DFT results

At the DFT-r2SCAN level, BaGe (space group Cmcm) shows a conventional cell volume (Z = 4) of 264.8 Å³.

According to DFT-PBEsol, tetragonal MoTlOF2 (space group P4/mmm) (remark: doubtful) has a unit cell volume (Z = 1) of 71.10 Å³.

At the SevenNet-0 (machine-learned potential) level, orthorhombic ZrMo3Fe3Si6 (space group Cmm2) (remark: not the ground state) shows a conventional cell volume of 372.6 Å³ and a number of atoms in the cell of 26.

At the DFT-r2SCAN level, La3Mg (space group Pm-3m) shows a unit-cell volume (Z = 1) of 135.7 Å³ and a volume per atom of 33.93 Å³.

According to DFT-r2SCAN, Li3Eu3Pb2Bi (space group P-6m2) has a unit-cell volume of 247.1 Å³ and a number of atoms in the cell of 9.

At the DFT (LDA) level, alpha-HfNCl shows a cell volume V (Z = 2) of 109.9 Å³ and a volume per atom of 18.32 Å³.

At the PET-OMAD-S (machine-learned potential) level, monoclinic Sn2GeTe2Se2 (space group C2/m) shows a unit-cell volume of 383.5 Å³, a number of formula units Z of 2 and a volume per atom of 27.39 Å³.

According to r²SCAN+rVV10, triclinic MnGa2F8 (space group P-1) has a unit cell volume of 136.2 Å³ and a number of formula units Z of 1.

At the DFT-r2SCAN level, hexagonal AgCu2Ga (space group P-6m2) shows a unit cell volume of 56.04 Å³ and a number of atoms in the cell of 4.

At the DFT-r2SCAN level, rhombohedral CaAuZn2 (space group R3m) shows a unit cell volume (hexagonal axes) of 255.5 Å³, a number of atoms in the cell of 12 and a volume per atom of 21.29 Å³.

According to DFT-r2SCAN, cubic La3YN4 (space group I-43m) has a unit-cell volume of 1128 Å³ and a number of formula units Z of 8.

According to DFT-r2SCAN, InAlP2 (space group P-4m2) has a unit-cell volume of 91.62 Å³ and a number of formula units Z of 1.

At the PET-OMat-S (machine-learned potential) level, hexagonal NbPdGe (space group P-6m2) shows a cell volume V (3 atoms) of 48.65 Å³.

According to rVV10, triclinic C8H26Al2N4 (space group P-1) (remark: doubtful: the cell isn't fully relaxed) has a unit cell volume (Z = 1) of 328.3 Å³.

At the vdW-DF3-opt2 level, rhombohedral BiAlO3 (space group R3m) shows a unit cell volume (hexagonal axes, 15 atoms) of 169.2 Å³.

At the PET-OMat-S (machine-learned potential) level, SnSi2CGe2 (space group Imm2) shows a unit cell volume (12 atoms) of 235.9 Å³.

At the DFT-PBE level, ZrTaC2 (space group P4/mmm) shows a unit cell volume (Z = 1) of 48.03 Å³.

At the PET-OMAD-S (machine-learned potential) level, hexagonal ZrPdSn (space group P6_3mc) shows a unit cell volume (6 atoms) of 117.7 Å³.

According to DFT-r2SCAN, trigonal UPtAs (space group P3m1) has a unit cell volume of 62.73 Å³ and a number of formula units Z of 1.

At the MACE-MPA-0 (machine-learned potential) level, CuSe (space group C2/m) shows a volume of the unit cell (Z = 4) of 148.1 Å³ and a volume per atom of 18.51 Å³.

At the DFT-PBEsol level, hexagonal Hf6PtAl2 (space group P-62m) shows a volume of the conventional unit cell (Z = 1) of 176.7 Å³.

At the MACE-MPA-0 (machine-learned potential) level, hexagonal ScLiO2 (space group P6_3/mmc) shows a volume of the unit cell of 102.6 Å³ and a number of formula units Z of 2.

At the DFT-PBE level, monoclinic GeSiN2O (space group Cm) shows a unit cell volume (20 atoms) of 261.8 Å³ and a volume per atom of 13.09 Å³.

According to PET-OMat-S (machine-learned potential), orthorhombic BaIn3Bi (space group Fmm2) (remark: doubtful: it relaxed to a cell whose proportions differ from the given one's by over 8%) has a conventional cell volume (Z = 4) of 690.0 Å³.